According to r2SCAN+rVV10, I-42d SiO2(100) on Pna21 CdP2(100) has a d_min (film–substrate) of 1.61 Å.
At the r2SCAN+rVV10 level, a Fm-3m ThSe(100)/P4/nmm LaSF(001) junction shows a d_min (film–substrate) of 2.85 Å and an interfacial dipole of -1.49 eV.
At the r2SCAN+rVV10 level, I41md NbP(001) on Fm-3m YN(100) shows a d_min (film–substrate) of 2.12 Å.
At the r2SCAN+rVV10 level, a P4/mmm TiAlN2(001) [rock salt (100)]/Pm-3m SrTiO3(100) junction shows a d_min (film–substrate) of 1.91 Å and an interfacial dipole of -2.34 eV.
According to r2SCAN+rVV10, a Fd-3m ZnGa2O4(100)/I-42d CuAlTe2(001) junction has a d_min (film–substrate) of 1.77 Å and an interfacial dipole of -0.170 eV.
At the r2SCAN+rVV10 level, an I41md TaAs(001)/P63/m Nb3S4(11-20) junction shows a d_min (film–substrate) of 2.28 Å.
At the r2SCAN+rVV10 level, Cmcm ScGe(010) on Pnma LaLuO3(100) shows a d_min (film–substrate) of 2.02 Å and an interfacial dipole of 0.42 eV.
At the r2SCAN+rVV10 level, a Fm-3m Co(100)/I-42m Ag2BaGeS4(001) junction shows a d_min (film–substrate) of 2.20 Å and an interfacial dipole of -0.193 eV.